DFT results

compound & space group & system & functional & remark & result & observed \\
\hline
orthorhombic CuInTe3Ti & Cmcm, orthorhombic & - & r2SCAN+rVV10 & - & modulus of the indium nuclear quadrupole coupling e²Qq/h 14.7 MHz; highest nuclear quadrupole resonance frequency of indium 2.46 MHz; Ti-site Vzz -2.32 ×10²¹ V/m²; ηQ(Ti) 0.58; modulus of the titanium nuclear quadrupole coupling e²Qq/h 13.9 MHz; highest nuclear quadrupole resonance frequency of titanium 2.87 MHz & - \\
orthorhombic PdRhV & Cmcm, orthorhombic & - & r2SCAN & - & V-site Vzz 0.58 ×10²¹ V/m²; ηQ(V) 0.14; modulus of the vanadium nuclear quadrupole coupling e²Qq/h 0.725 MHz; highest nuclear quadrupole resonance frequency of vanadium 0.155 MHz; Rh-site Vzz -2.45 ×10²¹ V/m²; ηQ(Rh) 0.61 & - \\
tetragonal Au8Mn & I4/mmm, tetragonal & - & r2SCAN+rVV10, for the best-conducting or the mean polarisation & above a zero of ε1 at 5.93 eV that is too damped to count & lowest plasmon energy for the electric field along the most conductive direction or averaged over directions 23.51 eV & - \\
trigonal Cd2S3Se3Zn4 & P3m1, trigonal & - & PBEsol & - & lowest zone-center optical phonon frequency (negative if imaginary) 27.30 cm^-1 & - \\
hexagonal CuLaZn & P-6m2, hexagonal & - & r2SCAN & - & volume 21.6 A^3/atom & - \\
orthorhombic CuNbTiW & Pmmm, orthorhombic & - & PBEsol & - & bulk resistivity at room temperature 20.2 μΩ·cm & - \\
monoclinic Cu5In & C2/m, monoclinic & under biaxial strain of -3% in the (001) plane & HSE06 & - & calculated E_gap 0.00 eV & - \\
orthorhombic FeNi2P & Pnma, orthorhombic & - & r2SCAN & - & Drude plasma energy ħΩ_p 2.85 eV; vF,rms 3.03 ×10⁵ m/s; ρ·λ 21.4 ×10⁻¹⁶ Ω m²; min. plasma freq. 2.32 eV; highest plasma frequency ωp in any direction 3.40 eV; ρλ product along the best axis 15.7 ×10⁻¹⁶ Ω m² & - \\
monoclinic Si4Ti3Zr & Cm, monoclinic & - & SG4 & - & calculated E_gap 0.00 eV & - \\
rhombohedral HfPd4Sc3 & R-3m, rhombohedral & - & r2SCAN & - & optical reflectivity R at 450 nm 21 %; optical reflectivity R at 550 nm 40 %; optical reflectivity R at 633 nm 58 %; optical reflectivity R at 650 nm 60 % & - \\
monoclinic perovskite bismuth scandium oxide & - & Pb at the Bi position & r2SCAN with HSE06 band edges & - & (1+/1-) CTL above the VBM 1.21 eV; (1+/1-) CTL below the CBM 2.68 eV & - \\
tetragonal Mo2PdV3 & P4/mmm, tetragonal & - & r2SCAN & - & modulus of the palladium nuclear quadrupole coupling e²Qq/h 67.0 MHz; highest nuclear quadrupole resonance frequency of palladium 20.1 MHz & - \\
triclinic Li2SnSe3·7H2O & P-1, triclinic & - & r2SCAN+rVV10 & - & average Bader volume per Li atom 3.1 Å3; average Bader volume per Sn atom 21.6 Å3; average Bader volume per O atom 20.0 Å3; average Bader volume per H atom 2.3 Å3; average Bader volume per Se atom 38.9 Å3 & - \\
tetragonal CaCoY2 & P4/mmm, tetragonal & - & r2SCAN & - & average Bader volume per Ca atom 21.0 Å3; average Bader volume per Y atom 29.2 Å3; average Bader volume per Co atom 31.8 Å3 & - \\
rhombohedral Cl6HgK2Sr & R3, rhombohedral & - & r2SCAN+rVV10 & - & calculated Eg (direct) 3.64 eV; calculated band gap with SOC 3.39 eV & - \\
monoclinic O8SnTiZr2 & P2, monoclinic & - & r2SCAN & - & stiffness matrix element C11 302 GPa; stiffness matrix element C12 167 GPa; stiffness matrix element C13 170 GPa; stiffness matrix element C22 248 GPa; stiffness matrix element C23 96.1 GPa; stiffness matrix element C33 319 GPa & - \\
orthorhombic Co3Nb2Ni3 & Pmmm, orthorhombic & - & r2SCAN & metallic, and in good metals electrons carry most of the heat & K/μ 1.97; longitudinal sound velocity 6.36 km s⁻¹; speed of sound (transverse waves) 3.50 km s⁻¹; average speed of sound 3.90 km s⁻¹; Debye temperature (ΘD) 509 K; κL,min 1.4 W/(m·K) & - \\
Ti2SiSb3 & P-4m2 & - & SevenNet-l3i5 (machine-learned potential) & - & elastic stiffness coefficient c44 38.73 GPa; ν (Hill average) 0.305; polycrystalline P-wave velocity 4.598 km s⁻¹; transverse elastic wave velocity in the polycrystal 2.437 km s⁻¹; elastic Debye temperature θD 299.1 K & - \\
Ba2Ge & P-62m & - & r2SCAN & - & formation energy per atom -0.60 eV per atom & - \\
stannite-type CZSiS & - & vacancy on the Si sublattice & r2SCAN with HSE06 band edges & - & 0–0 transition energy for hole capture starting from charge state -2 1.39 eV; Franck–Condon relaxation energy on hole trapping by the -2 charge state 0.08 eV; PL peak position for radiative hole capture by the -2 charge state 1.31 eV; full width at half maximum of the emission band at 300 K for hole capture at charge -2 0.15 eV & - \\
orthorhombic Au3In2MgY3 & Amm2, orthorhombic & - & r2SCAN & - & density of electronic states at εF 0.50 per eV per atom & - \\
trigonal molybdenum sulfoselenide (MoSeS) & P-3m1, trigonal & Se-on-Mo antisite & r2SCAN+rVV10 with HSE06 band edges & further charges may be stable & acceptor ionization energy (0/1-) 0.61 eV; (0/1-) CTL below the CBM 0.68 eV; (1-/2-) CTL above the VBM 1.18 eV; (1-/2-) CTL below the CBM 0.11 eV & - \\
orthorhombic Mn2Pd2Ti & Immm, orthorhombic & - & r2SCAN & - & volume 15.0 A^3/atom & - \\
C10H15N3O5 & P21 & - & r2SCAN+rVV10 & - & calculated Eg (direct) 4.00 eV & - \\
olivine-type cadmium orthogermanate & - & - & HSE06 & - & calculated E_gap 2.80 eV & band gap = 3.15 eV (indirect) \\
tetragonal Co2PdPtSi2 & P4mm, tetragonal & - & r2SCAN & - & Co-site μ_spin magnitude (incl. SOC) 0.28 μB; spin contribution to the total magnetic moment with SOC 0.52 μB per formula unit & - \\
orthorhombic CuIrZr4 & Cmmm, orthorhombic & - & r2SCAN & - & imaginary part of the interband dielectric function at 3 eV 13; imaginary part of the interband dielectric function at 5 eV 12 & - \\
Mo5Ge3C & P63/mcm & - & r2SCAN & - & incompressibility 226 GPa & - \\
rhombohedral Cl6GaIn2Np & R3, rhombohedral & - & r2SCAN+U & - & Ga-site Vzz 0.87 ×10²¹ V/m²; ηQ(Ga) 0.00; modulus of the gallium nuclear quadrupole coupling e²Qq/h 3.58 MHz; highest nuclear quadrupole resonance frequency of gallium 1.79 MHz & - \\
tetragonal FeIrSc2 & P4/mmm, tetragonal & - & PBEsol & - & elastic stiffness coefficient c12 96.02 GPa; elastic stiffness coefficient c13 103.7 GPa; elastic stiffness coefficient c33 253.0 GPa; elastic stiffness coefficient c44 72.53 GPa; maximum atom-resolved spin moment 0.732 μB; ν (Hill average) 0.294 & - \\
tetragonal Cu2Mg9Y & I41/amd, tetragonal & - & r2SCAN & - & density of electronic states at εF 0.36 per eV per atom & - \\
Y2BiO2 & I4/mmm & - & r2SCAN & - & ΔR between polarizations at 633 nm 64 points; average interband ε2 from 800 to 2500 nm 1.4; average C_abs/V of a small sphere in water (λ = 700–1350 nm) 2.94 μm² per μm³; average C_abs/V of a small sphere in water (λ = 400–700 nm) 27.2 μm² per μm³ & - \\